W4SSe7 in P3m1
functional: GFN1-xTB (tight binding)
cell volume V: 223.0 Å³
number of formula units Z: 1

tetragonal strontium copper zinc germanide (SrCuZnGe2) in I-4m2, No. 119
functional: PBE
cell volume V (Z = 2): 198.4 Å³

triclinic C22H40N2O4 in P-1, No. 2
functional: r2SCAN+rVV10
cell volume V: 542.0 Å³
number of formula units Z: 1

monoclinic cesium tin oxide (Cs4SnO4) in C2/m, No. 12
functional: PBEsol
cell volume V (18 atoms): 454.2 Å³
volume per atom: 25.24 Å³

tetragonal intermetallic Y4MoAl3 in I4/mmm, No. 139
functional: PBEsol
cell volume V: 357.3 Å³
number of atoms in the cell: 16

AuCdPb8 in C222
functional: PBE
cell volume V: 620.4 Å³
number of formula units Z: 2
volume per atom: 31.02 Å³

monoclinic Fr4P2S6 in C2/m, No. 12
functional: r2SCAN+rVV10
cell volume V (24 atoms): 900.2 Å³

CeN in Fm-3m
functional: optB88-vdW
cell volume V (Z = 4): 129.8 Å³

monoclinic intermetallic CoAl in Cm, No. 8
functional: SevenNet-0 (machine-learned potential)
cell volume V (Z = 6): 146.2 Å³
volume per atom: 12.18 Å³

monoclinic intermetallic Mg2Au2Ag3 in C2/m, No. 12
functional: EAM (force field)
cell volume V (Z = 2): 254.2 Å³

B1 LiBr
functional: LDA
cell volume V: 149.7 Å³
number of atoms in the cell: 8

trigonal GaSiO3 in P-31m, No. 162
functional: PBEsol
cell volume V (Z = 2): 114.8 Å³

cubic intermetallic LaRh3In4 in Im-3m, No. 229
functional: LAK
cell volume V (Z = 2): 343.9 Å³

orthorhombic Al3P2As in Pmm2, No. 25
functional: GFN1-xTB (tight binding)
cell volume V: 257.2 Å³
number of formula units Z: 2

rhombohedral In3Ga2PAs4 in R3m, No. 160
functional: PBEsol
cell volume V (hexagonal axes, 30 atoms): 763.3 Å³
volume per atom: 25.44 Å³

monoclinic Al2Te2S3 in C2/m, No. 12
functional: PBEsol+D3
remark: doubtful: it relaxed to a cell whose proportions differ from the given one's by over 8%
cell volume V: 340.3 Å³
number of formula units Z: 2